According to DFT-PBEsol, CaMg3Nb2N6 (#1) has a CBM effective mass of 0.60 m_e.